r²SCAN+rVV10 gives hexagonal ordered W0.25Mo0.75S2 [P-6m2] an average electron effective mass of 0.76 m0.